Simulation summary

Tl4VSe4 in I-42m, no. 121 by DFT-HSE06 => theoretical minimum vertical gap between the valence and conduction bands 1.11 eV
ScIn3S6 in I41/amd by DFT-HSE06 => theoretical minimum vertical gap between the valence and conduction bands 1.85 eV
lithium ytterbium oxide in I41/amd, no. 141 by DFT-HSE06 => theoretical minimum vertical gap between the valence and conduction bands 4.82 eV
C2H8MnN10 in P21, no. 4 by DFT-HSE06 => theoretical minimum vertical gap between the valence and conduction bands 4.29 eV